Compound & Space group & Method & Result \\
\hline
Hf2TaRh & P4/mmm & r2SCAN & volume of the conventional unit cell (4 atoms) 73.84 Å³ \\
Ca$_{10}$N$_4$SeS$_3$ & P1 & r2SCAN+D4 & volume of the unit cell 373.5 Å³; number of atoms in the cell 18; volume per atom 20.75 Å³ \\
Mg$_2$Hg$_3$Zn$_2$Te$_7$ & R3m & SevenNet-0+D3(BJ) (machine-learned potential) & cell volume V (hexagonal axes, 42 atoms) 1359 Å³ \\
Sr2Zr7O16 & R-3 & HSE06 & unit-cell volume (hexagonal axes) 948.8 Å³; number of atoms in the cell 75 \\
CuMgP$_2$O$_7$ & P$\bar{1}$ & r2SCAN & unit cell volume (22 atoms) 235.8 Å³ \\
RbNa5As2 & P3m1 & PBEsol & volume of the conventional unit cell 225.3 Å³; number of atoms in the cell 8 \\
CaBe$_2$PAs & I4mm & HSE06 & unit-cell volume (Z = 2) 164.6 Å³; volume per atom 16.46 Å³ \\
WCo$_2$Ni & I4/mmm & rev-vdW-DF2 & unit cell volume 91.93 Å³; number of atoms in the cell 8 \\
SnGeSc4S8 & R3m & r2SCAN & volume of the conventional unit cell (hexagonal axes) 981.3 Å³; number of atoms in the cell 42; volume per atom 23.36 Å³ \\
BaMn$_2$Sb$_2$ & I4/mmm & r2SCAN+rVV10 & unit cell volume 275.8 Å³; number of atoms in the cell 10; volume per atom 27.58 Å³ \\
cubic tungsten carbide & - & r2SCAN & volume of the conventional unit cell 83.15 Å³; number of atoms in the cell 8 \\
ScZrSnC & P$\bar{3}$m1 & r2SCAN+SOC & cell volume (Z = 2) 145.3 Å³; volume per atom 18.16 Å³ \\
CaRhGa$_3$ & I4mm & r2SCAN+rVV10 & conventional cell volume 188.0 Å³; number of atoms in the cell 10 \\
Au$_2$HgSiTe$_4$ & I$\bar{4}$2m & r2SCAN & cell volume V (16 atoms) 495.0 Å³; volume per atom 30.94 Å³ \\
TaTi$_2$W$_4$Al & P4/mmm & MACE-MPA-0 (machine-learned potential) & unit cell volume (8 atoms) 128.4 Å³ \\
Ni6In2O9 & R-3 & r2SCAN+U & cell volume V (hexagonal axes) 531.4 Å³; number of formula units Z 3 \\